Q: What does GGA-PBEsol give for orthorhombic WMoRhPt (Pmmm)?
A: The cell volume per atom is 14.7 Å3/atom.

Q: What does r²SCAN give for the (001) tetragonal BaMg2Sn2 surface (P4/nmm) (terminated by Ba over Sn, 2 Mg, Sn and Ba)?
A: The WF is 1.71 eV.

Task: estimate the r²SCAN result for Sr6SnO8 (Fm-3m).
Answer: highest phonon frequency ω_max 509 cm⁻¹, zone-center wavenumber ν_LO of the highest longitudinal mode 509 cm⁻¹, ⟨ω_ph⟩ 255 cm⁻¹, Debye temperature Θ_D based on the mean phonon frequency ⟨ω⟩ 489 K, width of the largest phonon bandgap 0 cm⁻¹ and E_ZPE 47.4 meV/atom

Q: What does r²SCAN give for NbO2F (Pc)?
A: The magnetic moment per atom is 0.00 μB/atom.

Q: What does HSE give for trigonal BiTiTeO6 (P-31c)?
A: The maximum magnitude of the atomic-sphere moment μ(Ti) is 0.14 Bohr magnetons and the maximum magnitude of the atomic-sphere moment μ(Te) is 0.12 Bohr magnetons.

Task: estimate the r2SCAN+rVV10 result for Y2PdTe3 (Pnma).
Answer: average net Bader charge per Y atom 1.82 e, average net Bader charge per Pd atom -0.66 e and average net Bader charge per Te atom -1.00 e

Q: What does r2SCAN and r2SCAN+rVV10 give for tetragonal HgBeTe2 (P-4m2) (remark: signs depend on the cell's orientation)?
A: The electronic contribution to the electro-optic coefficient r51 is 3.44 pm/V and the electronic contribution to the electro-optic coefficient r13 is 3.59 pm/V.

Task: estimate the r²SCAN result for hexagonal Hf4ZnGaC2 (P-6m2).
Answer: imaginary part of the dielectric constant due to interband transitions at 0.5 eV 27, imaginary part of the dielectric constant due to interband transitions at 0.75 eV 28, imaginary part of the dielectric constant due to interband transitions at 1 eV 33, imaginary part of the dielectric constant due to interband transitions at 1.25 eV 26, imaginary part of the dielectric constant due to interband transitions at 1.5 eV 19 and imaginary part of the dielectric constant due to interband transitions at 2 eV 11